Calculated properties

Within GGA-PBE, Ba<sub>2</sub>MnTeO<sub>6</sub> (space group Fm-3m) is found to have a ΔH<sub>f</sub> of -2.0 eV per atom. Within GGA-PBE, ScRh<sub>4</sub>Al<sub>4</sub>Si<sub>4</sub> (space group I4/mmm) is found to have a ΔH<sub>f</sub> of -0.6 eV per atom.